DFT results

DFT (r2SCAN) gives ZrO2 with a crystalline IrMo overlayer, with 4.5 O/nm² at the interface (remark: a learned potential made the glass; this method failed its lab check) an effective gate work function φ_m,eff of 4.634 eV.

DFT (r2SCAN) gives HfO2 with a Sc3Ti overlayer (remark: a learned potential made the glass; this method failed a lab check: effective work function on HfO₂) an effective gate work function φ_m,eff of 3.30 eV.

DFT (r2SCAN) gives SiO2 with an In3Re overlayer (remark: a learned potential made the glass) an effective gate work function φ_m,eff of 4.100 eV, a vacuum WF of the gate electrode with the dielectric removed of 4.126 eV and an unrelaxed work of separation of 0.157 J/m^2.

DFT (r2SCAN) gives HfO2 with a Sn overlayer (remark: a learned potential made the glass; this method failed a lab check: effective work function on HfO₂) an effective gate work function φ_m,eff of 4.198 eV.